Computed values

HSE06 + SOC predicts that CB electrons in KSCN (No. 57) has a 900 K Seebeck coefficient when doped to 1e+18 carriers per cubic centimeter of -711 μV/K, a 900 K Seebeck coefficient when doped to 1e+19 carriers per cubic centimeter of -513 μV/K, a 900 K Seebeck coefficient when doped to 1e+20 carriers per cubic centimeter of -317 μV/K and a 900 K Seebeck coefficient when doped to 1e+21 carriers per cubic centimeter of -137 μV/K.

r2SCAN + SOC gives CB electrons in Mg₄P₆ON₁₂ (No. 217) a 900 K Seebeck coefficient when doped to 1e+18 carriers per cubic centimeter of -580 μV/K, a 900 K Seebeck coefficient when doped to 1e+19 carriers per cubic centimeter of -383 μV/K, a 900 K Seebeck coefficient when doped to 1e+20 carriers per cubic centimeter of -196 μV/K and a 900 K Seebeck coefficient when doped to 1e+21 carriers per cubic centimeter of -57 μV/K.

HSE06 + SOC predicts that holes in ordered Cd₀.₂Zn₀.₈S (No. 156) has a 900 K Seebeck coefficient when doped to 1e+18 carriers per cubic centimeter of 629 μV/K, a 900 K Seebeck coefficient when doped to 1e+19 carriers per cubic centimeter of 431 μV/K, a 900 K Seebeck coefficient when doped to 1e+20 carriers per cubic centimeter of 237 μV/K and a 900 K Seebeck coefficient when doped to 1e+21 carriers per cubic centimeter of 97 μV/K.

HSE06 + SOC predicts that CB electrons in double perovskite Ba₂InSbO₆ has a 900 K Seebeck coefficient when doped to 1e+18 carriers per cubic centimeter of -443 μV/K, a 900 K Seebeck coefficient when doped to 1e+19 carriers per cubic centimeter of -250 μV/K and a 900 K Seebeck coefficient when doped to 1e+20 carriers per cubic centimeter of -92 μV/K.